MoN in P63/mmc | r2SCAN | magnetic moment: 0.00 μB per formula unit